{"compound": "YCoCH", "space_group": "P4_2/mmc", "method": "r²SCAN", "theoretical bandgap [eV]": 0.0}
{"compound": "non-crystalline Al3NO3", "system": "point defect Al_i", "method": "HSE", "remark": "this method missed its lab check in oxides; a learned potential made the glass", "site-to-site standard deviation of the vertical transition level (+2 → +3) relative to the valence band maximum [eV]": 1.16, "site-to-site standard deviation of the vertical transition level (+1 → +2) relative to the valence band maximum [eV]": 0.85}